DFT results

| compound | space group | method | result |
|---|---|---|---|
| monoclinic SrAs2 | P21/c, No. 14 | r²SCAN+rVV10 | conventional cell volume 489.4 Å³; number of formula units Z 6 |
| rhombohedral Sn2SeS3 | R-3m, No. 166 | PBEsol+D3(BJ) | unit-cell volume (hexagonal axes) 819.4 Å³; number of formula units Z 6 |